Simulation summary

When the (110) surface of Hf2VPt in P4/mmm (4.6 Å film) is calculated with PBEsol+DMFT, the electronic specific-heat coefficient γ is 13.268 mJ/(mol K²).
When Sc2HfCo2 in Cmmm is calculated with DFT-r2SCAN, the energy above hull (E_hull) is 68 meV per atom, the cohesive energy (E_coh) is 5.02 eV/atom, the DOS at E_F is 0.50 per eV per atom, the bare Sommerfeld coefficient is 5.90 mJ/(mol K²), the D_calc is 7.00 g cm⁻³ and the energy of formation including the spin-orbit interaction is -0.245 eV/atom.
When ScCu2Zn5 in Immm is calculated with DFT-r2SCAN, the energy above hull (E_hull) is 61 meV per atom, the cohesive energy (E_coh) is 2.58 eV/atom, the DOS at E_F is 0.35 per eV per atom, the bare Sommerfeld coefficient is 6.64 mJ/(mol K²) and the D_calc is 7.10 g cm⁻³.
We ran r2SCAN, quasi-harmonic to first order, at constant pressure, with the electrons' part, if any on Pd5Al6 in Immm and found that its r2SCAN-calculated heat capacity Cp at 300 K is 261 J/(mol K).
When BeGeN2 in Pna21 is calculated with r2SCAN, quasi-harmonic to first order, at constant pressure, with the electrons' part, if any, the r2SCAN-calculated heat capacity Cp at 300 K is 58.8 J/(mol K).
We ran PBEsol+DMFT on Mo ((111) biaxial strain, ε = -1.5%) and found that its electronic specific-heat coefficient γ is 1.536 mJ/(mol K²). Experiment gives unstrained Mo (Im-3m) a Sommerfeld coefficient of 1.83 mJ/(mol K²) (natural isotopic composition).
We ran DFT-r2SCAN on ordered ScP0.5As0.5 in R-3m and found that its entropy S at T = 298.15 K is 52.92 J/(mol K).
When Cr5Rh6Cu in Immm is calculated with DFT-r2SCAN, the cohesive energy (E_coh) is 4.62 eV/atom, the DOS at E_F is 0.85 per eV per atom, the bare Sommerfeld coefficient is 24.1 mJ/(mol K²) and the D_calc is 9.70 g cm⁻³.
We ran DFT-r2SCAN on α-B2O3 and found that its isochoric heat capacity C_V at T = 50 K is 6.5 J/(mol K), its isochoric heat capacity C_V at T = 100 K is 21.0 J/(mol K), its isochoric heat capacity C_V at T = 200 K is 44.0 J/(mol K), its isochoric heat capacity C_V at T = 298 K is 61.5 J/(mol K), its isochoric heat capacity C_V at T = 600 K is 94.5 J/(mol K) and its isochoric heat capacity C_V at T = 1000 K is 111.5 J/(mol K). Measurements on it find a heat capacity of 62.93 J/(mol K) (α (hexagonal), single crystal).
We ran r2SCAN+rVV10 on ordered RbZnSb0.5As0.5 in P-6m2 and found that its energy above hull (E_hull) is 27 meV per atom, its cohesive energy (E_coh) is 2.32 eV/atom, its DOS at E_F is 0.009 per eV per atom, its bare Sommerfeld coefficient is 0.06 mJ/(mol K²), its D_calc is 4.53 g cm⁻³ and its energy of formation including the spin-orbit interaction is -0.504 eV/atom.
When Ba2VO(PO4)2 in C2/c is calculated with r2SCAN+U, the lattice vibrational entropy at 50 K is 31 J/(mol K), the lattice vibrational entropy at 100 K is 91 J/(mol K), the lattice vibrational entropy at 200 K is 200 J/(mol K), the lattice vibrational entropy at 298 K is 287 J/(mol K), the lattice vibrational entropy at 600 K is 480 J/(mol K) and the lattice vibrational entropy at 1000 K is 644 J/(mol K).
When PaNbO5 in C2/m (element: O) is calculated with harmonic phonons in HSE06 (as a correction to r2SCAN's), the high-to-low edge ratio of the lowest-lying vibrational band gap with the HSE06 hybrid functional (1 for a gapless spectrum) is 1, the E_ZPE from HSE06 phonons is 60.8 meV per atom, the vibrational contribution to the entropy at T = 298 K at the HSE06 level is 156.1 J/(mol K), the isochoric phonon heat capacity at 298 K (harmonic, HSE06 hybrid functional) is 138.6 J/(mol K), the centroid of the O partial phonon DOS (HSE06) is 374 cm-1 and the HSE06-calculated mean force constant of the oxygen sublattice is 182 N/m.
When BaRh3B2 in P6/mmm (-1% biaxial strain in the (0001) plane) is calculated with PBEsol+DMFT, the electronic specific-heat coefficient γ is 4.710 mJ/(mol K²).
When Mg2ZnAs2 in P3m1 is calculated with DFT-r2SCAN, the lattice vibrational entropy at 50 K is 17.0 J/(mol K), the lattice vibrational entropy at 100 K is 57.0 J/(mol K), the lattice vibrational entropy at 200 K is 123.5 J/(mol K), the lattice vibrational entropy at 298 K is 168.5 J/(mol K), the lattice vibrational entropy at 600 K is 253.0 J/(mol K) and the lattice vibrational entropy at 1000 K is 316.0 J/(mol K).
We ran first-order quasi-harmonic phonons in HSE06 (with r2SCAN's k-mesh correction) on Li2BeGeS4 in I-4 and found that its α_L (directional avg., 300 K, HSE06) is 11.4 ppm/K, its HSE06 average coefficient of linear thermal expansion between 300 and 1000 K is 13.6 ppm/K, its average Grüneisen parameter at 300 K (HSE06) is 0.91, its rate of pressure rise with temperature at constant volume (HSE06, 300 K) is 1.69 MPa/K, its Reuss bulk modulus B_R at 300 K (HSE06) is 48.7 GPa and its constant-pressure heat capacity C_p at 300 K (HSE06) is 167.2 J/(mol K).
We ran PBEsol+DMFT on a SrCoGe2(11-20) slab in R-3m (8.0 Å thick layer) and found that its electronic specific-heat coefficient γ is 12.748 mJ/(mol K²).
When amorphous silver-antimony-selenium (7 at.% Ag, 25 at.% Sb and 68 at.% Se) is calculated with r2SCAN+rVV10 (remark: a learned potential made the glass), the vibrational entropy at 300 K is 5.47 k_B per atom and the zero-point energy per atom is 21.7 meV per atom.
When Nb6FeSn2 in P-62m is calculated with DFT-r2SCAN, the energy above hull (E_hull) is 135 meV per atom, the cohesive energy (E_coh) is 5.60 eV/atom, the DOS at E_F is 0.62 per eV per atom, the bare Sommerfeld coefficient is 13.23 mJ/(mol K²), the D_calc is 8.61 g cm⁻³ and the energy of formation including the spin-orbit interaction is -0.069 eV/atom.
We ran r2SCAN+U on Sr3CoTi2O9 in P-3m1 and found that its isochoric heat capacity C_V at T = 50 K is 44 J/(mol K), its isochoric heat capacity C_V at T = 100 K is 129 J/(mol K), its isochoric heat capacity C_V at T = 200 K is 243 J/(mol K), its isochoric heat capacity C_V at T = 298 K is 298 J/(mol K), its isochoric heat capacity C_V at T = 600 K is 351 J/(mol K) and its isochoric heat capacity C_V at T = 1000 K is 366 J/(mol K).
When CoB in Pnma is calculated with PBEsol+DMFT, the electronic specific-heat coefficient γ is 0.610 mJ/(mol K²). Measurements on CoB (Pnma) find a Sommerfeld coefficient of 0.66 mJ/(mol K²).
We ran DFT-PBEsol on half-Heusler NbRhSn and found that its lowest optical phonon frequency at Γ (imaginary shown as negative) is 189.6 cm-1, its mean linear expansion coefficient α at 300 K is 6.373 ppm/K, its mode-averaged Grüneisen parameter at T = 300 K is 1.640, its Cp (300 K) is 70.86 J/(mol K) and its entropy S at T = 298.15 K is 94.41 J/(mol K).
When BaCuTeO6 in P312 is calculated with DFT-r2SCAN, the lattice vibrational entropy at 50 K is 18.0 J/(mol K), the lattice vibrational entropy at 100 K is 54.9 J/(mol K), the lattice vibrational entropy at 200 K is 126.9 J/(mol K), the lattice vibrational entropy at 298 K is 188.1 J/(mol K), the lattice vibrational entropy at 600 K is 323.1 J/(mol K) and the lattice vibrational entropy at 1000 K is 432.0 J/(mol K).
When PtRhS4 in C2/m is calculated with r2SCAN+rVV10, the energy above hull (E_hull) is 59 meV per atom, the cohesive energy (E_coh) is 4.50 eV/atom, the DOS at E_F is 0.27 per eV per atom, the bare Sommerfeld coefficient is 3.78 mJ/(mol K²), the D_calc is 6.85 g cm⁻³ and the energy of formation including the spin-orbit interaction is -0.459 eV/atom.
We ran DFT-r2SCAN on Ni2Ir in I4/mmm and found that its energy above hull (E_hull) is 73 meV per atom, its cohesive energy (E_coh) is 5.42 eV/atom, its DOS at E_F is 1.01 per eV per atom, its bare Sommerfeld coefficient is 7.17 mJ/(mol K²), its D_calc is 14.24 g cm⁻³ and its energy of formation including the spin-orbit interaction is 0.050 eV/atom.